Calculated properties

Compound & Space group & Functional & Remark & Result \\
\hline
tetragonal Ir3AsP & I4/mmm & r²SCAN & - & magnetic moment 0.00 μB per formula unit \\
tetragonal CuCo2Ti & P4/mmm & TM & - & total magnetic moment 0.80 μB per formula unit \\
Li2GeSe3 & Cmc21 & r2SCAN+rVV10 & - & net moment 0.00 μB/formula unit \\
monoclinic plutonium(III) orthophosphate & P21/c & r²SCAN & - & net magnetic moment 5.00 μB/formula unit \\
tetragonal TcSnBa2O6 & P4/mmm & r2SCANh & - & total magnetic moment 0.00 μB/formula unit \\
cubic perovskite lanthanum gallium oxide & - & r²SCAN & - & net moment 0.00 μB per formula unit \\
tetragonal copper cadmium germanium selenide & - & HSE & - & net magnetic moment 0.00 μB/formula unit \\
monoclinic Fe3MnF12 & C2/c & r2SCAN+U & - & total spin moment 0.00 μB per formula unit \\
orthorhombic MgYbB24C4 & Imm2 & r2SCANh & - & magnetic moment 0.00 μB/formula unit \\
MnFe2Ga & P4/mmm & r²SCAN & not the ground state & magnetic moment 4.90 μB/formula unit \\
cubic Zn3Zr3N & Fd-3m & r²SCAN & - & net moment 0.00 μB per formula unit \\
ZrNbMn2 & P4/mmm & MGGAC & - & magnetic moment 0.42 μB/formula unit \\